DFT results

With r2SCAN, we obtain for intermetallic Y2PdAgGa4 in Amm2 a worst-axis resistivity scaling figure of merit ρ_0 × λ of 34.7 ×10⁻¹⁶ Ω m².
Calculations on Th4Cr2Ni2Si6CSe2 in I4/mmm with r2SCAN yield a theoretical band gap of 0.00 eV.
Calculations on the copper indium gallium selenide Cu2InGaSe4 in I-4 (temperature: 300 K) with r2SCAN yield a 50% quantile of the κ_L-weighted phonon frequency distribution for a 100 nm grain size of 43 1/cm and a 90% quantile of the κ_L-weighted phonon frequency distribution for a 100 nm grain size of 91 1/cm.
Calculations on electrons in Cd3ZnTe4 in I-42m with r²SCAN with spin–orbit coupling yield a maximum PF/τ at room temperature of 1.2 ×10¹⁰ W/(m K² s), a maximum PF/τ at 600 K of 3.2 ×10¹⁰ W/(m K² s) and a maximum PF/τ at 900 K of 5.9 ×10¹⁰ W/(m K² s).